compound, symmetry, system, theory, remark, result
hexagonal Nb2Ba4O9, P63/m, holes in the valence band, r2SCAN + SOC, "The holes are so heavy that they may hop rather than move in bands, which the calculation assumes", thermoelectric power (TEP) at 600 K with doping of 1e+18 per cubic centimetre 808 μV K⁻¹; thermoelectric power (TEP) at 600 K with doping of 1e+19 per cubic centimetre 609 μV K⁻¹; thermoelectric power (TEP) at 600 K with doping of 1e+20 per cubic centimetre 411 μV K⁻¹; thermoelectric power (TEP) at 600 K with doping of 1e+21 per cubic centimetre 211 μV K⁻¹
"tetragonal AlGaAs2 (100) [zincblende (110)] with a cubic KMgF3 (100) overlayer, coincidence cell 4", -, -, r2SCAN+rVV10 with HSE06 band edges, -, VBM of KMgF3 relative to AlGaAs2 -4.98 eV; CBM of KMgF3 relative to AlGaAs2 3.07 eV
hexagonal AuCu6Ge2, P-62m, -, r2SCAN, -, Cu–Ge nearest-neighbor distance 2.44 Å; nearest-neighbour Cu–Cu distance 2.62 Å; Cu–Au nearest-neighbor distance 2.64 Å
orthorhombic SnCoCuS4, Imma, -, r2SCAN, -, average phonon frequency of the Cu atoms 121 cm⁻¹; average phonon frequency of the Co atoms 236 cm⁻¹; average phonon frequency of the Sn atoms 149 cm⁻¹; average phonon frequency of the S atoms 283 cm⁻¹
rhombohedral V2Ca2BaO8, R-3m, -, r2SCAN shifted to the HSE06 gap, -, refractive index at 589 nm (E ⊥ c) 2.03; index of refraction for c-polarized light (589 nm) 2.06
tetragonal Rh5ZrSc2B2, P4/mbm, -, r2SCAN, -, dip position in the reflection spectrum 520 nm; R at the reflectance dip 44 %
SrCaNi2In4, Amm2, -, r2SCAN, -, "plasma frequency 4.11 eV; vF,rms 5.66 ×10⁵ m/s; electrical resistivity times electron MFP 17.6 ×10⁻¹⁶ Ω m²; smallest principal plasma frequency 3.37 eV; largest intraband plasma frequency 4.64 eV; product of resistivity and electron mean free path along the most favourable axis 14.6 ×10⁻¹⁶ Ω m²"
trigonal AcLi2NaP2, P-3m1, -, LDA, doubtful, static k value 24.4